Simulation summary

crystal  space group  system  theory  result  lab value
CsLiSnSe$_2$ (cesium lithium tin selenide)  C2/m  -  r2SCAN+rVV10  energy above hull 73 meV/atom; cohesive energy 3.31 eV/atom; density 4.18 g/cm³; formation energy with spin-orbit coupling -1.049 eV/atom  -
UBr2Cl  Cmcm  -  r2SCAN+rVV10 shifted to the HSE06 gap  computed onset above band gap 0.04 eV; onset of direct absorption at 10 per μm 2.14 eV; efficiency of an ideal solar cell 0.5 μm thick by direct absorption 25.1 %  -
sulvanite-type Cu3VTe4  P-43m  Cu vacancy, in the growth that favours it most  r2SCAN+rVV10 with HSE06 band edges  formation energy with Fermi level at valence band top (charge 0) 0.97 eV; formation energy with Fermi level at valence band top (charge -1) 1.06 eV  -
TlPbVO$_5$ (thallium lead vanadium oxide)  C2/c  -  r²SCAN  energy above hull 0.0 meV/atom; cohesive energy 4.73 eV/atom; density 7.50 g/cm³; formation energy with spin-orbit coupling -1.700 eV/atom  -
gamma-GaSe  R3m  -  r2SCAN+D3(BJ)  hole mass (harmonic mean over directions) 0.315 m_e  GaSe (phase not stated): hole mass 0.5 m_e (density-of-states, approximate value, p-type, Hall constant)
In$_2$NP  P3m1  under 1.5 GPa pressure  PBEsol  lowest optical phonon at the zone centre (negative if imaginary) 29.14 cm⁻¹  -
NaYZnSe$_3$ (sodium yttrium zinc selenide)  P2$_1$/m  -  r2SCAN with spin–orbit coupling  r2SCAN gap with the coupling 2.27 eV  -
kyawthuite (BiSbO$_4$)  -  (1 1 $\bar{1}$) surface, O-terminated, with Bi and O beneath  r²SCAN  computed gap at face 3.36 eV  -